Q: What does DFT (LDA) give for Ga3P2As (space group I-4m2)?
A: The cell volume (12 atoms) is 249.2 Å³.